DFT results

Q: What does r2SCAN give for perovskite URbO₃ (remark: other calculations of this phase find no net moment)?
A: The net magnetisation per formula unit is 1.0 μ_B.

Task: estimate the r²SCAN+D4 result for C₃PN₃ (space group R3c).
Answer: magnetic moment 0.00 μB per formula unit

Task: estimate the r2SCAN result for Fe₃Mn₈Nb (space group P3m1) (remark: doubtful: it relaxed to a cell whose proportions differ from the given one's by over 8%; another spin order may be lower).
Answer: net magnetic moment 19.94 μB per formula unit

Q: What does r²SCAN+rVV10 give for Li₉Br₇Cl₂ (space group Fm3̄m)?
A: The net magnetic moment is 0.00 μB per formula unit.

Task: estimate the PBEsol result for MoMn₃O₆ (space group R3̄).
Answer: net magnetic moment 12.0 μB per formula unit

Task: estimate the r2SCAN result for PtCuF₆ (space group P1̄) (remark: the magnetic order is undecided).
Answer: net magnetisation per formula unit 1.00 μ_B

Q: What does r2SCAN give for Cu₉Mg₂Pr (space group P6₃/mmc) (remark: 4f moments left out)?
A: The total spin moment is 0.00 μB per formula unit.

Q: What does HSE06 give for V₂Ti₂LiO₆ (space group C2/m)?
A: The net moment is 0.00 μB/formula unit.

Q: What does r²SCAN+rVV10 give for PdIn2SiSe6 (space group P31)?
A: The magnetic moment is 0.00 μB per formula unit.

Task: estimate the r²SCAN+U+rVV10 result for Tc₃ScCu₃PrO₁₂ (space group P2/c) (remark: 4f moments left out).
Answer: net magnetic moment 0.00 μB/formula unit

Q: What does LDA (VWN) give for AgGdMg₂ (space group I4/mmm)?
A: The total spin moment is 0.00 μB per formula unit.

Task: estimate the r²SCAN+U result for CoK₂Te₃O₁₂ (space group R3̄m).
Answer: total magnetic moment 0.00 μB per formula unit

Task: estimate the HSE06 result for GaNiFeMn (space group F4̄3m).
Answer: total spin moment 7.32 μB/formula unit

Task: estimate the r2SCAN result for La4InSn3 (space group Pmm2).
Answer: net moment per formula unit 0.00 μB

Q: What does r²SCANh give for TiCs₂O₂S (space group Cmcm)?
A: The magnetic moment per formula unit is 0.00 μB.

Task: estimate the LDA result for Pt₂Zr₂VS₁₀ (space group P3̄m1) (remark: another spin order may be lower).
Answer: net magnetic moment 1.04 μB/formula unit